Within r2SCAN+rVV10 with HSE06 band edges, Sb on Ca's site in CaAgSbTe3 (P21/m) (in the growth that favours it most) is found to have a formation energy with Fermi level at valence band top (charge +1) of -0.28 eV, a formation energy with Fermi level at valence band top (charge 0) of 0.34 eV and a formation energy with Fermi level at valence band top (charge -1) of 1.23 eV. Zr-site Co (CoZr) in CaY2ZrO6 (R3) (growth conditions giving the lowest defect formation energy) was studied in r2SCAN with HSE06 band edges (remark: further charges may be stable), where its formation energy with Fermi level at valence band top (charge 0) equals 1.79 eV, its formation energy with Fermi level at valence band top (charge -1) equals 4.11 eV and its formation energy with Fermi level at valence band top (charge -2) equals 7.29 eV. Within r2SCAN with HSE06 band edges, a native O interstitial (O_{i}) in AlTaO4 (C2/m) (growth conditions giving the lowest defect formation energy) (remark: further charges may be stable) is found to have a formation energy with Fermi level at valence band top (charge +2) of 0.81 eV, a formation energy with Fermi level at valence band top (charge +1) of 0.98 eV, a formation energy with Fermi level at valence band top (charge 0) of 2.78 eV, a formation energy with Fermi level at valence band top (charge -1) of 5.75 eV and a formation energy with Fermi level at valence band top (charge -2) of 8.68 eV. Within r2SCAN with HSE06 band edges, a Sr monovacancy (VSr) in SrCuInS3 (P2_1/m) (growth conditions giving the lowest defect formation energy) (remark: further charges may be stable) is found to have a formation energy with Fermi level at valence band top (charge -2) of 1.51 eV.